First-principles data

Formula, Symmetry, Case, Functional, Result
FeIrNiGa, F-43m, -, r²SCAN, computed Eg 0.00 eV
C6H5Br3Se(0 1 0), "C2/c, No. 15", "2 H termination above 2 H, 4 C, C2H2, C2H2 and 4 C", r2SCAN+rVV10, vertical relaxation of surface hydrogen (negative towards the centre of the slab) -0.02 angstrom
amorphous AsTeSe (atomic ratio As:Te:Se = 15:24:61), -, -, r2SCAN+rVV10, density (d) 4.723 g/cc; E 15.464 GPa; mean coordination number ⟨r⟩ 2.243; mean nearest-neighbour bond distance 2.509 angstrom
hexagonal LaBr3, P63/m, at 300 K, r2SCAN+rVV10, phononic part of the thermal conductivity for heat flow along the crystallographic a axis 1.3 W/m·K; lattice thermal conductivity along [010] 1.3 W/m·K; κL along c 2.6 W/m·K
BrI5Ti2, "Amm2, No. 38", -, r2SCAN+U+rVV10, maximum spin moment within an atomic sphere 0.86 μB
Fr2Ga3, I4/mmm, -, r²SCAN, formation energy relative to the convex hull 10 meV/atom; theoretical density 6.34 g/cc; energy of formation including the spin-orbit interaction -0.162 eV atom⁻¹
Ba4PtCu, P2/m, -, r2SCAN+rVV10, "5p orbital population per Ba atom (occupied states) 6.0; barium 5p band centre (filled states only, Fermi level at zero) -14.31 eV; 5d orbital population per Pt atom (occupied states) 9.5; platinum 5d band centre (filled states only, Fermi level at zero) -3.11 eV; 3d orbital population per Cu atom (occupied states) 9.9; copper 3d band centre (filled states only, Fermi level at zero) -3.04 eV"
IrNbTi2, "Ama2, No. 40", -, r²SCAN, second-order elastic constant C11 335 GPa; second-order elastic constant C12 118 GPa; second-order elastic constant C13 123 GPa; second-order elastic constant C22 301 GPa; second-order elastic constant C23 179 GPa; second-order elastic constant C33 302 GPa